Task: estimate the r²SCAN result for Ce<sub>3</sub>Ni<sub>6</sub>Si<sub>2</sub> [Im-3m].
Answer: cell volume V (Z = 4) 674.5 Å³

Q: What does r²SCAN give for Ti<sub>2</sub>NbIn [Cmcm]?
A: The cell volume V (Z = 4) is 289.5 Å³.

Q: What does GGA-PBEsol give for CdInAsS [R3m]?
A: The unit-cell volume (hexagonal axes, Z = 3) is 318.2 Å³.

Q: What does GGA-PBEsol give for HfBC [P6<sub>3</sub>/mmc]?
A: The unit cell volume is 55.24 Å³ and the number of formula units Z is 2.

Q: What does r²SCAN give for Ti<sub>2</sub>SbO<sub>2</sub> [I4/mmm]?
A: The cell volume is 138.7 Å³ and the number of formula units Z is 2.

Task: estimate the PET-OMat-S (machine-learned potential) result for MgMn<sub>6</sub>AlGa<sub>2</sub>As<sub>3</sub> [P-6m2].
Answer: volume of the unit cell 186.5 Å³ and number of atoms in the cell 13

Q: What does r²SCAN+rVV10 give for chlorargyrite (AgCl)?
A: The cell volume V (Z = 4) is 166.4 Å³ and the volume per atom is 20.80 Å³.

Task: estimate the PET-MAD-S 1.6 (machine-learned potential) result for Cs3SnSb3 [Cm].
Answer: volume of the unit cell (Z = 2) 631.0 Å³

Q: What does PET-OMAD-S+D3(BJ) (machine-learned potential) give for SnSiO4 [Cmmm]?
A: The volume of the unit cell is 117.7 Å³ and the number of formula units Z is 2.

Task: estimate the rVV10 result for HfZrSnSe6 [R3].
Answer: conventional cell volume (hexagonal axes, Z = 3) 717.1 Å³ and volume per atom 26.56 Å³

Task: estimate the r²SCAN+rVV10 result for Sr<sub>3</sub>Hg<sub>3</sub>Bi<sub>4</sub> [I-43d].
Answer: unit-cell volume 1241 Å³, number of atoms in the cell 40 and volume per atom 31.02 Å³

Q: What does PET-OMat-S (machine-learned potential) give for SrAuP [P6<sub>3</sub>/mmc]?
A: The volume of the conventional unit cell is 141.7 Å³ and the number of formula units Z is 2.

Task: estimate the GGA-PBEsol result for Mg2CdSe3 [C2/m].
Answer: conventional cell volume (Z = 4) 504.6 Å³

Q: What does r²SCAN+rVV10 give for Ni<sub>10</sub>SnSiSe<sub>4</sub> [Cmmm]?
A: The volume of the unit cell is 467.9 Å³, the number of formula units Z is 2 and the volume per atom is 14.62 Å³.

Q: What does PET-MAD-S 1.6+D3(BJ) (machine-learned potential) give for In4Se3S [P-6m2]?
A: The cell volume is 455.9 Å³ and the number of formula units Z is 2.

Task: estimate the PET-MAD-S 1.6 (machine-learned potential) result for Mg<sub>2</sub>SnGeAs<sub>2</sub>P<sub>2</sub> [C2].
Answer: volume of the unit cell (16 atoms) 398.8 Å³